DFT results

Compound & Symmetry & Functional & Remark & Result \\
\hline
tetragonal MnFePt6 & P4/mmm & PBE & - & conventional cell volume (8 atoms) 120.4 Å³ \\
orthorhombic Mg5CdTeS2Se3 & Pmm2 & vdW-DF2 & - & unit cell volume (Z = 1) 272.4 Å³ \\
orthorhombic MgZn2S2Se & Imm2 & r²SCAN+D3(BJ) & - & conventional cell volume (Z = 2) 255.5 Å³ \\
fcc Fe & Fm-3m & PBEsol & not the ground state; doubtful & unit cell volume (4 atoms) 39.59 Å³ \\
cubic RbK2MnH6 & Fm-3m & r2SCAN & - & unit-cell volume (Z = 4) 620.0 Å³ \\
tetragonal MgHgSe2 & P-4m2 & PET-OMAD-S (machine-learned potential) & - & conventional cell volume 109.6 Å³; number of formula units Z 1; volume per atom 27.40 Å³ \\
tetragonal Ba2Sc2O5 & P4/mmm & TM & - & unit-cell volume (9 atoms) 141.5 Å³; volume per atom 15.73 Å³ \\
A15 V3Si & Pm-3n & PBE+rVV10L & - & conventional cell volume 103.2 Å³; number of atoms in the cell 8 \\
FePt8 & I4/mmm & EAM (force field) & - & unit-cell volume (Z = 2) 261.5 Å³; volume per atom 14.53 Å³ \\
monoclinic K3Ce2HfSe6 & C2/m & r²SCAN+rVV10 & - & cell volume (Z = 2) 693.8 Å³ \\
tetragonal PtCo3Al4 & P4/mmm & MACE-MPA-0 (machine-learned potential) & - & unit cell volume 98.54 Å³; number of formula units Z 1 \\
trigonal TiZr2S3Se3 & P3m1 & rVV10 & - & cell volume V (9 atoms) 210.9 Å³ \\
tetragonal Ag3Cu7 & P4/mmm & EAM (force field) & doubtful: it relaxed to a cell whose proportions differ from the given one's by over 8% & unit-cell volume (Z = 1) 134.2 Å³ \\
tetragonal Cd5S2Se2Te & I-4m2 & PBEsol+D3 & - & unit-cell volume 534.6 Å³; number of formula units Z 2 \\
hexagonal SrCaLaCu2ZnSi3 & P6_3mc & r2SCAN & - & cell volume V (Z = 2) 391.1 Å³; volume per atom 21.73 Å³ \\
triclinic Mg2CdAs2O8 & P-1 & PET-OMat-S (machine-learned potential) & - & conventional cell volume 175.5 Å³; number of formula units Z 1 \\
NiIn2 & P-3m1 & PBEsol & - & volume of the unit cell 56.47 Å³; number of atoms in the cell 3 \\
Ta3C & Cmcm & PET-OMat-S (machine-learned potential) & - & unit cell volume (16 atoms) 233.4 Å³; volume per atom 14.59 Å³ \\
HfTeH2 & R3m & PBEsol & - & unit-cell volume (hexagonal axes) 159.7 Å³; number of formula units Z 3 \\
B4P2BiSb & P-4m2 & HSE06 & - & volume of the unit cell (Z = 1) 119.4 Å³ \\
NiAs-type RhBi & P63/mmc & PET-MAD-S 1.6 (machine-learned potential) & - & unit-cell volume (Z = 2) 84.77 Å³ \\
monoclinic Na7Lu3Ti2O12 & C2/m & HSE06 & - & unit cell volume 583.2 Å³; number of atoms in the cell 48 \\
Sc2GaAlO6 & R3 & PBEsol & - & unit-cell volume (hexagonal axes) 309.5 Å³; number of formula units Z 3 \\
monoclinic SbAsF8 & P2_1/m & r²SCAN+rVV10 & - & cell volume V 296.0 Å³; number of atoms in the cell 20 \\
rhombohedral In4Al3P2Sb5 & R3m & MACE-MPA-0 (machine-learned potential) & - & conventional cell volume (hexagonal axes, Z = 3) 1275 Å³ \\
TiPt6Ga & P4/mmm & r2SCAN & - & volume of the unit cell (Z = 1) 119.9 Å³ \\
orthorhombic La6AgAu5 & Immm & r2SCAN & - & cell volume 647.3 Å³; number of atoms in the cell 24 \\
tetragonal Sr2ScRuO6 & P4/mmm & r2SCAN & - & cell volume V 127.9 Å³; number of atoms in the cell 10; volume per atom 12.79 Å³ \\
hexagonal CdO & P6_3/m & r2SCAN & - & volume of the unit cell (Z = 6) 239.1 Å³; volume per atom 19.93 Å³ \\
PdGa & Pm-3m & r2SCAN & - & cell volume V 29.16 Å³; number of formula units Z 1; volume per atom 14.58 Å³ \\
cubic ThO & Fm-3m & r²SCAN+rVV10 & - & conventional cell volume 130.1 Å³; number of atoms in the cell 8 \\
rhombohedral RbNCO & R3m & optB88-vdW & - & unit cell volume (hexagonal axes) 273.0 Å³; number of formula units Z 3 \\